Simulation summary

* TiW3 in Fm-3m, at 600 K: r²SCAN frequency below which phonons contribute 50% of κ$_L$ 83 cm-1, frequency below which phonons contribute 90% of κ$_L$ 133 cm-1
* AgPd$_4$S in C2/c: r²SCAN L* 78, color coordinate a* 0.00, CIE 1976 b* coordinate 1, chroma (C*$_{ab}$) 1
* SnIn$_2$CaCl$_6$ in R3: r²SCAN+rVV10 average Bader volume of Ca 13.4 Å³, average Bader volume of In 32.5 Å³, average Bader volume of Sn 23.2 Å³, average Bader volume of Cl 32.1 Å³
* SnPd$_2$Ca$_8$ in C2/m, 119Sn Mössbauer spectroscopy: r²SCAN isomer shift at Sn nuclei (CaSnO$_3$ or SnO$_2$ standard) 1.87 mm/s, nuclear quadrupole splitting of Sn -0.71 mm/s, V$_{zz}$ at the Sn nucleus 8.36 ×10²¹ V/m², η of the EFG at Sn 0.43
* Au$_2$HfCa in P4/mmm: r²SCAN elastic tensor component C$_{11}$ 126 GPa, elastic tensor component C$_{12}$ 90.5 GPa, elastic tensor component C$_{13}$ 61.7 GPa, elastic tensor component C$_{33}$ 147 GPa, elastic tensor component C$_{44}$ 34.3 GPa, elastic tensor component C$_{66}$ 49.4 GPa
* Hg$_3$K$_3$Rb$_3$TeSe$_2$ in Imm2: HSE calculated band gap 2.48 eV
* LuBaLiS$_3$ in Cmcm: r²SCAN Ba quadrupolar coupling magnitude 12.5 MHz, frequency of the uppermost Ba NQR line 6.61 MHz, V$_{zz}$ at the Lu nucleus 4.27 ×10²¹ V/m², η of the EFG at Lu 0.34, Lu quadrupolar coupling magnitude 361 MHz, frequency of the uppermost Lu NQR line 76.4 MHz
* PdKNaC$_2$ in P3m1: GGA-PBEsol effective mass of electrons 0.29 m_e
* Zr$_5$Si$_2$As in I4/mcm: r²SCAN DOS at E$_F$ 0.80 per eV per atom
* AsB$_3$O$_6$ in C2: PET-OMAD-S (machine-learned potential) bulk modulus B 56 GPa
* Fm-3m La(111) on P63/mmc WS2(0001): r²SCAN+rVV10 (remark: this method failed a lab check: work of separation) ideal work of separation (W$_{sep}$) 1.20 J m⁻²
* Ta$_3$Hf$_2$V$_3$C$_8$ in P2/m: r²SCAN (remark: without LO-TO splitting) ω$_{max}$(Γ) 730 cm-1
* TiHfCSe in R3m: r²SCAN Ti quadrupolar coupling magnitude 5.71 MHz, frequency of the uppermost Ti NQR line 1.22 MHz, V$_{zz}$ at the C nucleus 0.27 ×10²¹ V/m², η of the EFG at C 0.00, V$_{zz}$ at the Se nucleus 7.16 ×10²¹ V/m², η of the EFG at Se 0.00
* GaZnEr in P6$_3$/mmc: r²SCAN volume-specific absorption cross-section σ$_{abs}$/V of a small sphere in H₂O (400–700 nm) 20 μm²/μm³, volume-specific absorption cross-section σ$_{abs}$/V of a small sphere in H₂O (700–1350 nm) 6.0 μm²/μm³
* Sn$_3$LiI$_8$ in R$\bar{3}$m: r²SCAN+rVV10 average Bader volume of Li 4.2 Å³, average Bader volume of Sn 23.6 Å³, average Bader volume of I 47.0 Å³
* FeGe2 in I4/mcm: r²SCAN0 cell volume per atom 14.9 Å3/atom
* VCrIn$_2$O$_6$ in R3: r²SCAN+U phonon cutoff frequency 657 cm-1, maximum longitudinal phonon frequency at the Gamma point 646 cm-1, centroid of the phonon DOS 358 cm-1, T$_D$ derived from the average phonon frequency 687 K, largest frequency gap in the phonon band structure 24 cm-1, zero-point energy 66.6 meV per atom
* Mg2B2C in C2/m: HSEsol bulk modulus B 79 GPa
* ordered Ga$_{0.5}$Al$_{0.5}$N in Pmmn, under biaxial strain of -3% in the (100) plane: r²SCAN strain energy 34.80 meV per atom, mean in-plane stress σ$_∥$ (positive = tensile) -21.72 GPa
* Co$_3$K$_2$Se$_4$ in Fmmm: HSE calculated direct band gap 2.19 eV
* InCu$_2$RuSc$_4$ in R$\bar{3}$m: r²SCAN unscreened Drude plasma energy 4.01 eV, minimum unscreened plasma energy over polarizations 3.49 eV, lowest bulk plasmon energy 12.85 eV, absorptance averaged over the solar spectrum in the opaque limit 44 %, daylight transmittance of a 10 nm film 30 %, width of the hyperbolic region 0.00 eV
* Mg$_2$Ag$_4$F$_9$ in C2/c: HSE calculated single-spin-channel band gap 3.80 eV
* AgZr$_2$Hf in P4/mmm, (110)-oriented surface, 8.9 Å slab: LDA E$_{vac}$ − E$_F$ 3.37 eV
* AlGa$_2$Mo in I4/mmm: r²SCAN mass per unit volume 7.369 g cm⁻³, mean NN distance 2.646 angstrom, lattice parameter a 3.742 angstrom, cell parameter along the c axis 8.447 angstrom, ⟨d⟩ from the Mo site to its 12 NNs 2.763 angstrom
* Ba3Al2P4 in Pnma: r²SCAN+rVV10 average Bader charge of Ba 1.35 e, average Bader charge of Al 2.13 e, average Bader charge of P -2.08 e
* Ag2HgCl2F2 in C2/m: r²SCAN calculated band gap 1.01 eV
* MgHg4S5 in P3m1, -2% uniaxial strain along [1-100]: r²SCAN strain energy 1.418 meV per atom, applied uniaxial stress (σ > 0 for tension) -0.849 GPa
* ordered Mg$_{0.5}$Cd$_{0.5}$S in I$\bar{4}$2d: r²SCAN average Bader volume of Mg 6.4 Å³, average Bader volume of Cd 20.6 Å³, average Bader volume of S 34.4 Å³
* Sn$_2$HfBaO$_6$ in P4mm: r²SCAN cell volume per atom 14.1 Å3/atom
* Cu$_3$Ag$_5$ in C2/m, (100)-oriented surface, 13.5 Å slab: HSE average DOS within approximately ±0.2 eV of the Fermi level 0.225 states/eV per atom
* AuAg$_2$MnS$_4$ in I$\bar{4}$2m, +1% (001) biaxial strain, out-of-plane dimension fixed: GGA-PBEsol average DOS within approximately ±0.2 eV of the Fermi level 0.390 states/eV per atom, spin polarisation near the Fermi level 68.79 %, maximum spin magnetic moment on a single atom 2.054 μ_B, strain energy 2.065 meV per atom, mean in-plane stress σ$_∥$ (positive = tensile) 1.575 GPa
* In$_2$Ir$_3$Nb in P4/mmm: r²SCAN average Bader volume of Nb 12.4 Å³, average Bader volume of Ir 19.6 Å³, average Bader volume of In 14.0 Å³